Simulation summary

Task: estimate the BLYP result for Co2AlSn2 (space group P-3m1) (+2% biaxial (10-10) strain at constant perpendicular cell length).
Answer: electronic density of states near the Fermi level (within about 0.2 eV) 0.521 states/eV per atom, strain energy per atom 7.951 meV/atom and average in-plane stress (tensile positive) 3.557 GPa

Q: What does r2SCAN meta-GGA give for Ti6Mn5Ru (space group Immm)?
A: The avg. Bader vol. (Ti) is 10.3 Å^3, the avg. Bader vol. (Mn) is 16.8 Å^3 and the avg. Bader vol. (Ru) is 21.6 Å^3.